Simulation summary

RbO2 (rubidium superoxide), (100) slab, about 10 Å thick by DFT-PBEsol → a-axis lattice constant 4.072 angstrom, length of lattice vector b 6.809 angstrom, mean nearest-neighbor separation 1.806 angstrom, z_max − z_min of the atomic positions 8.067 angstrom